First-principles data

compound, symmetry, case, method, remark, result, observed
gallium antimonide, -, at 1.5 GPa, DFT-PBEsol, -, computed band gap 0.21 eV, "GaSb (cubic, F-43m) at ambient pressure: band gap = 0.72 eV (300 K)"
dinickel germanide, "Pmmn, orthorhombic", -, DFT-PBEsol, -, volume 11.6 Å³ per atom, -
WHfBaO6, "Pna21, orthorhombic", -, DFT-r2SCAN, -, density 7.75 g/cm³; energy above competing phases 68 meV/atom; cohesive energy 6.83 eV/atom, -
YPtP2, I-4m2, -, DFT-HSE06, -, lowest optical phonon at the zone centre (negative if imaginary) 111.9 cm⁻¹, -
MgCr4, "I4/m, tetragonal", -, DFT-PBEsol, -, lowest optical phonon at the zone centre (negative if imaginary) 180.4 cm⁻¹, -
CuPtHf2, "P21/m, monoclinic", -, DFT-r2SCAN, "metallic, and in good metals electrons carry most of the heat", bulk over shear modulus 2.95; longitudinal sound speed 4.07 km/s; transverse sound speed 1.96 km/s; mean sound speed 2.21 km/s; Debye temperature 252 K; minimum lattice thermal conductivity 0.65 W/(m K), -
AgErBaSe3, "Cmcm, orthorhombic", -, r2SCAN+rVV10, -, "rms displacement at 298 K (Er, a) 0.089 Å; rms displacement at 298 K (Er, b) 0.100 Å; rms displacement at 298 K (Er, c) 0.088 Å; rms displacement at 298 K (Se, a) 0.095 Å; rms displacement at 298 K (Se, b) 0.099 Å; rms displacement at 298 K (Se, c) 0.096 Å", -
CoTeSe2, "C2/m, monoclinic", -, DFT-r2SCAN, -, mean Bader basin volume (Co) 10.4 Å³; mean Bader basin volume (Te) 31.7 Å³; mean Bader basin volume (Se) 22.9 Å³, -
Pt2Na3KH4, "P-4m2, tetragonal", -, DFT-r2SCAN, -, formation energy -0.34 eV per atom, -
Pd2Ag3Au6, C2/m, -, DFT-r2SCAN, -, permittivity at 633 nm (ε1) -8.5; permittivity at 633 nm (ε2) 11, -
Ba14Fe6O11(AsO4)8, C2, -, r2SCAN+U, -, density 5.45 g/cm³, -
AgNCO, "P21/m, monoclinic", "As atom occupying an O lattice site, 1 in 8", rVV10, doubtful: it relaxed to a cell whose proportions differ from the given one's by over 8%, substitution energy 1.79 eV, -
C36H42O2, "P-1, triclinic", -, r2SCAN+rVV10, -, "electrons per atom (filled shells, C 2p) 2.8; band centre from the valence band top (filled shells, C 2p) -5.46 eV; electrons per atom (filled shells, H 1s) 0.7; band centre from the valence band top (filled shells, H 1s) -5.69 eV; electrons per atom (filled shells, O 2p) 4.0; band centre from the valence band top (filled shells, O 2p) -6.11 eV", -
AlCoSi, "Aea2, orthorhombic", "(113) face, no spin", DFT-r2SCAN, -, surface energy 1.98 J/m², -
Sr2LiO6I, "R-3, rhombohedral", -, DFT-PBEsol, without LO-TO splitting, highest zone-center phonon frequency 715 cm⁻¹, -
RhIr2, "Immm, orthorhombic", "(001) face, 12.1 Å film", HISS, doubtful: it includes the strain energy of another functional's geometry, surface energy 3.72 J/m², -
ZnPd4Si, "Pnma, orthorhombic", (101) face, RPBE, -, work function 4.33 eV, -
Rb2Te5, "C2/m, monoclinic", at 300 K, r2SCAN+rVV10, -, median free path (heat carriers) 7.5 nm; median speed (heat carriers) 1.3 km/s; median lifetime (heat carriers) 5.6 ps, -
tetragonal SnCu3S4, -, -, DFT-r2SCAN, -, "band centre from the Fermi level (filled shells, S 3p) -3.91 eV", -
WO3, Pbcn, "F on O's site, site 8d at 0.22 0.49 0.01", r2SCAN with HSE06 band edges, "further charges may be stable; Its formation energy is below zero at every Fermi level, so either the crystal takes up this defect in bulk, or a competing phase that would limit it isn't listed", transition level above valence band (+1/0) 2.88 eV; transition level below conduction band (+1/0) 0.00 eV, -
Mn6WNb, "P4/mmm, tetragonal", -, DFT-r2SCAN, the magnetic order is undecided, largest atomic moment 3.78 μB; magnetisation 0.98 T; size of the spin polarisation at Fermi level 2 %; lead of parallel spins over the best other order -56 meV per magnetic atom, -
ZnAlAsS, R3m, (01-18) surface, r2SCAN+rVV10, -, surface energy 0.84 J/m², -
Ni2Pt3O8, C2/m, -, r2SCAN+U, -, elastic constant (C11) 160 GPa; elastic constant (C12) 86.6 GPa; elastic constant (C13) 128 GPa; elastic constant (C22) 319 GPa; elastic constant (C23) 123 GPa; elastic constant (C33) 320 GPa, -
C11H11ClN2O2S, "P-1, triclinic", -, r2SCAN+rVV10, -, energy above hull 290 meV/atom; cohesive energy 4.80 eV/atom; density 1.58 g/cm³, -